Computed values

formula & symmetry & theory & result \\
\hline
KAgO & F-43m & PBE & unit-cell volume 230.3 Å³; number of formula units Z 4 \\
BaNd$_{18}$Te$_{21}$ & P$\bar{6}$2m & r2SCAN+rVV10 & unit cell volume (Z = 1) 1382 Å³ \\
Li$_2$CeN$_2$ & P$\bar{3}$m1 & r2SCAN & unit cell volume (5 atoms) 60.20 Å³ \\
CaSb$_2$S$_4$ & Pnma & r2SCAN+rVV10 & cell volume 701.4 Å³; number of formula units Z 4 \\
InAsF$_6$ & R$\bar{3}$ & PBEsol & conventional cell volume (hexagonal axes) 367.0 Å³; number of formula units Z 3; volume per atom 15.29 Å³ \\
In2Ge & Fm-3m & r2SCAN & unit cell volume (12 atoms) 318.4 Å³ \\
Sr$_2$ZnSbAs & P2$_1$/m & r2SCAN+rVV10 & unit-cell volume 306.5 Å³; number of atoms in the cell 10 \\
KRhTe$_2$ & R$\bar{3}$m & r2SCAN+rVV10 & cell volume V (hexagonal axes) 331.9 Å³; number of atoms in the cell 12 \\
Y$_2$Pt$_4$ZnGa$_3$ & P$\bar{4}$m2 & SevenNet-0 (machine-learned potential) & unit cell volume 186.2 Å³; number of formula units Z 1; volume per atom 18.62 Å³ \\
Ca$_6$C$_9$H$_9$I$_2$Br$_{10}$ & P$\bar{3}$ & r2SCAN & volume of the conventional unit cell 1575 Å³; number of formula units Z 2; volume per atom 21.88 Å³ \\
Si8P7N & Cm & r2SCAN & unit cell volume 614.8 Å³; number of formula units Z 2 \\
BaSrTi2O6 & Amm2 & SevenNet-0+D3(BJ) (machine-learned potential) & unit-cell volume 251.2 Å³; number of atoms in the cell 20 \\